Simulation summary

Crystal  Symmetry  Case  Method  Remark  Result
SnSiF6  Fm-3m  -  r²SCAN  -  E_hull 58 meV per atom; E_coh 4.64 eV per atom; theoretical density 3.16 g cm⁻³; SOC-corrected formation energy -2.980 eV per atom
Ga2GeN4Zn  I-42m  (001) in-plane biaxial strain of +1.5%  PET-MAD-S 1.6+D3(BJ) (machine-learned potential)  -  total energy per atom referenced to zero strain 3.788 meV per atom; direction-averaged in-plane stress σ_ip (positive for tension) 3.546 GPa
TmOI (thulium oxyiodide)  P4/nmm  -  Boltzmann equation in r2SCAN+D4  -  coherence fraction κ_C/(κ_P + κ_C) at room temperature from r2SCAN BTE calculations 2.00 %; isotropic average of the lattice thermal conductivity tensor at room temperature (Boltzmann transport, r2SCAN meta-GGA) 5.47 W m⁻¹ K⁻¹; mode-averaged phonon linewidth normalized by frequency at room temperature in r2SCAN with van der Waals corrections 2.1 %; lattice thermal conductivity along the least conductive direction at room temperature (BTE, r2SCAN) 0.53 W m⁻¹ K⁻¹; κ_lat anisotropy (most conductive over least conductive direction) at room temperature in r2SCAN with a dispersion correction 14.84
AlW3O8  P-1  -  r2SCAN+U  -  conduction-band density-of-states effective mass 3.6 m_0; effective density of states in the conduction band at room temperature 1.7e+20 per cm³; energy of the next same-spin conduction band above the lowest conduction band 0.20 eV; hole eff. mass 7.3 m_0; hole DOS mass m_dh 9.5 m_0; valence-band effective DOS at room temperature 7.4e+20 per cm³
interface of β-Al0.75In0.5Ga0.75O3 with β-AlxIn1−xGaO3 (x = 0.75), coherently strained to (−201)-oriented β-Al0.75In0.5Ga0.75O3  -  -  a dielectric-dependent hybrid + spin-orbit coupling  -  conduction band offset of the second layer with respect to the first layer 0.188 eV; calculated E_g(first layer) 4.957 eV; calculated E_g(second layer) 5.305 eV
Sr2CaBN3  P4/mmm  Nd on Ca's site, in the growth that favours it most  r2SCAN with HSE06 band edges  -  formation energy at the VBM for charge state +1 -0.93 eV; formation energy at the VBM for charge state 0 0.77 eV
Cd5S4Te  I-4  (130) face  r²SCAN  -  surface energy σ 0.52 J/m2
AlCu2GaO4  P-3m1  holes  r2SCAN + spin-orbit coupling  -  Seebeck coefficient α for a doping density of 1e+18/cm³ at 900 K 900 uV/K; Seebeck coefficient α for a doping density of 1e+19/cm³ at 900 K 702 uV/K; Seebeck coefficient α for a doping density of 1e+20/cm³ at 900 K 504 uV/K; Seebeck coefficient α for a doping density of 1e+21/cm³ at 900 K 303 uV/K
alpha-aluminum oxide  -  interstitial Fe atom  HSE06  -  luminescence band width at room temperature for capture of an electron by the defect with charge +3 0.81 eV
GaMnPt  P-6m2  -  r²SCAN  -  main component V_zz of the EFG tensor at Ga 14.4 ×10²¹ V/m²; EFG asymmetry parameter η at the Ga site 0.00; unsigned quadrupole coupling constant (QCC) of Ga 59.5 MHz; max. NQR freq. (Ga) 29.8 MHz
BiCu2LaO2Se2  P4mm  -  r²SCAN  -  isotropic average of the electronic dielectric tensor 10.31
amorphous Ga0.6P0.4O1.9 on GaN  -  -  dielectric-dependent PBE0  a learned potential made the glass  calculated band gap of the dielectric 7.233 eV
As3C3Cr4Ta2  C2/c  -  r²SCAN  -  average Bader volume of Ta 12.0 Å^3; average Bader volume of Cr 9.3 Å^3; average Bader volume of C 11.7 Å^3; average Bader volume of As 19.4 Å^3
Ga2InNi5  I4/mmm  -  r²SCAN  -  bulk modulus B 174 GPa
In3S6Sc  R-3  (10-10) in-plane biaxial strain of -0.5%  r²SCAN  doubtful  directionally averaged hole effective mass (harmonic mean) 0.935 m_0
C8H8Ag2CoN6O11  P-1  -  r2SCAN+rVV10  -  conduction-band density-of-states effective mass 15 m_0; effective density of states in the conduction band at room temperature 1.5e+21 per cm³; energy of the next same-spin conduction band above the lowest conduction band 0.23 eV; hole DOS mass m_dh 25 m_0; valence-band effective DOS at room temperature 3.1e+21 per cm³; valence-band separation E_v1 − E_v2 within the VBM spin channel 0.02 eV
PtGeSe3  C2/m  -  HSE06 + spin-orbit coupling  -  undoped electrical conductivity over relaxation time at 900 K 0.0011 ×10¹⁸ per Ω m s
MgMn6Sn6  P6/mmm  -  r²SCAN  -  atomic volume 19.1 Å³/atom
Mo2NiPtTi8  I4/mmm  -  MACE-MPA-0 (machine-learned potential)  -  atomic volume 15.9 Å³/atom
orthorhombic CoGeMn  -  dilute As solute  r²SCAN  it replaces Ge  ΔH_sol at saturation 0.37 eV; change in volume on solute incorporation 1.5 Å³ per solute atom
C16H18Br2N2NiO2S4  P-1  -  r2SCAN+rVV10  -  absolute difference between majority- and minority-spin VBM energies 0.90 eV; CBM offset between the two spin channels 0.01 eV
La3Cu3Al8  Immm  -  r²SCAN  -  unscreened plasma frequency 2.81 eV; root mean square (RMS) electron velocity on the Fermi surface 3.73 ×10⁵ m/s; electrical resistivity times electron MFP 25.0 ×10⁻¹⁶ Ω m²; plasma frequency along the direction where it is lowest 2.15 eV; plasma frequency along the direction where it is highest 3.28 eV; product of bulk resistivity and mean free path (ρ_0λ) along the optimal axis 18.2 ×10⁻¹⁶ Ω m²
Cd7Pd3  Im-3m  -  SevenNet-l3i5 (machine-learned potential)  -  bulk modulus B 65 GPa
GaPd5Y6  Cmmm  -  r²SCAN  -  Re(ε) at 633 nm -4.2; imaginary relative permittivity (2nk) at 633 nm 7.8